First-principles data

With r²SCAN, we obtain for CaAg2F8 (calcium silver fluoride) (space group P4/mcc) a maximum phonon frequency of 635 cm^-1, a mean phonon frequency of 269 cm^-1, a Debye temperature from the first moment of the phonon density of states of 516 K, a widest gap in the phonon density of states of 135 cm^-1, an E_ZPE of 50.0 meV per atom and a specific heat capacity at constant volume c_V (T = 298 K) of 0.567 J g⁻¹ K⁻¹.
With r²SCAN, we obtain for Ca10(PO4)6S (space group P-3) a maximum phonon frequency of 1141 cm^-1, a highest long-wavelength LO phonon frequency ω_LO of 1141 cm^-1, a mean phonon frequency of 439 cm^-1, a Debye temperature from the first moment of the phonon density of states of 843 K, a widest gap in the phonon density of states of 334 cm^-1 and an E_ZPE of 81.7 meV per atom.
Calculations on In2CrTe4 (indium chromium telluride) (space group P-3m1) with r2SCAN+rVV10 yield a maximum phonon frequency of 194 cm^-1, a mean phonon frequency of 109 cm^-1, a Debye temperature from the first moment of the phonon density of states of 209 K, a widest gap in the phonon density of states of 13 cm^-1, an E_ZPE of 20.2 meV per atom and a specific heat capacity at constant volume c_V (T = 298 K) of 0.214 J g⁻¹ K⁻¹.
With r2SCAN+U, we obtain for MnTi2GeO6 (space group R3) a maximum phonon frequency of 712 cm^-1, a highest long-wavelength LO phonon frequency ω_LO of 709 cm^-1, a mean phonon frequency of 331 cm^-1, a Debye temperature from the first moment of the phonon density of states of 636 K and an E_ZPE of 61.6 meV per atom.
With r²SCAN, we obtain for Ga2GeO4 (space group Ama2) a maximum phonon frequency of 916 cm^-1, a highest long-wavelength LO phonon frequency ω_LO of 916 cm^-1, a mean phonon frequency of 356 cm^-1, a Debye temperature from the first moment of the phonon density of states of 683 K, a widest gap in the phonon density of states of 144 cm^-1 and an E_ZPE of 66.2 meV per atom.
Calculations on LiZnP (space group F-43m) with r²SCAN yield a maximum phonon frequency of 427 cm^-1, a highest long-wavelength LO phonon frequency ω_LO of 427 cm^-1, a mean phonon frequency of 256 cm^-1, a Debye temperature from the first moment of the phonon density of states of 492 K, a widest gap in the phonon density of states of 61 cm^-1 and an E_ZPE of 47.7 meV per atom.
Calculations on the Fe-Pt compound Fe7Pt (space group Im-3m) with r²SCAN yield a maximum phonon frequency of 321 cm^-1, a mean phonon frequency of 208 cm^-1, a Debye temperature from the first moment of the phonon density of states of 400 K, a widest gap in the phonon density of states of 0 cm^-1, an E_ZPE of 38.8 meV per atom and a specific heat capacity at constant volume c_V (T = 298 K) of 0.311 J g⁻¹ K⁻¹.
Calculations on YCrGeO5 (space group Pbam) with r2SCAN+U yield a maximum phonon frequency of 872 cm^-1, a highest long-wavelength LO phonon frequency ω_LO of 870 cm^-1, a mean phonon frequency of 401 cm^-1, a Debye temperature from the first moment of the phonon density of states of 769 K, a widest gap in the phonon density of states of 76 cm^-1 and an E_ZPE of 74.5 meV per atom.
Calculations on SrMn2F6 (strontium manganese fluoride) (space group C2/m) with r2SCAN+U yield a maximum phonon frequency of 474 cm^-1, a highest long-wavelength LO phonon frequency ω_LO of 474 cm^-1, a mean phonon frequency of 228 cm^-1, a Debye temperature from the first moment of the phonon density of states of 437 K, a widest gap in the phonon density of states of 0 cm^-1 and an E_ZPE of 42.3 meV per atom.
Calculations on CH3KN2O (space group Pbca) with r2SCAN+rVV10 yield a maximum phonon frequency of 3484 cm^-1, a highest long-wavelength LO phonon frequency ω_LO of 3484 cm^-1, a mean phonon frequency of 997 cm^-1, a Debye temperature from the first moment of the phonon density of states of 1912 K, a widest gap in the phonon density of states of 1597 cm^-1 and an E_ZPE of 185.4 meV per atom.
With r²SCAN, we obtain for Ca2ZnAsP (space group Cmc21) a maximum phonon frequency of 331 cm^-1, a highest long-wavelength LO phonon frequency ω_LO of 331 cm^-1, a mean phonon frequency of 176 cm^-1, a Debye temperature from the first moment of the phonon density of states of 338 K, a widest gap in the phonon density of states of 0 cm^-1 and an E_ZPE of 32.7 meV per atom.
Calculations on MgSn3Se4 (magnesium tin selenide) (space group R-3m) with r2SCAN+rVV10 (remark: may be too low, without LO-TO splitting) yield a maximum phonon frequency of 256 cm^-1.